DFT results

Within HSE06, the (100) facet of β-ZnB₄O₇ (top layer O, then B, from the bulk band edges) is found to have a surface EA of 3.13 eV.
Within HSE06, Ca3 Ga3 N5 (P-1) is found to have a theoretical min. direct gap of 2.91 eV and a bandgap calculated with spin–orbit coupling (SOC) of 2.91 eV.
Within r2SCAN+rVV10, F2 N2 Pd1 (C2/m) is found to have an electron effective mass m* of 13.00 m_e.
Within HSE06, Mn3 Ni2 O24 P6 V1 (P1) is found to have a theoretical min. direct gap of 2.24 eV.
WMo3Te6Se2 (P-6m2) was studied in r2SCAN + spin-orbit coupling (remark: The undoped crystal's own electrons and holes change the coefficient by 10 μV/K or more up to 10¹⁹ per cm³ at 600 K and up to 10²⁰ at 900 K, and the second set's often at heavier doping and lower temperature too. Those values, of which some even have their sign reversed, hang on the gap, and on giving electrons and holes the same relaxation time. r2SCAN usually makes a gap too narrow), where its intrinsic a-axis conductivity per unit relaxation time (σ<sub>a</sub>/τ) at T = 300 K equals 0.0011 ×10¹⁸ per Ω m s, its intrinsic a-axis conductivity per unit relaxation time (σ<sub>a</sub>/τ) at T = 600 K equals 0.16 ×10¹⁸ per Ω m s and its intrinsic a-axis conductivity per unit relaxation time (σ<sub>a</sub>/τ) at T = 900 K equals 1.0 ×10¹⁸ per Ω m s.
Ba2 Br1 Fe1 O3 (P4/nmm) was studied in r2SCAN, where its T<sub>N</sub> equals 283 K, its mean-field transition temperature T<sub>MF</sub> equals 640 K, its Weiss temperature θ<sub>W</sub> equals -610 K, its magnon bandwidth W equals 70 meV and its largest spin-wave velocity equals 31 km s⁻¹.
Within r2SCANh, Ga16Al15Si2As31 (R3m) is found to have a theoretical bandgap energy of 1.23 eV.
Within r2SCAN, Al2 K3 O12 P3 (Pna2<sub>1</sub>) is found to have a ΔE<sub>f</sub> of -2.72 eV/atom.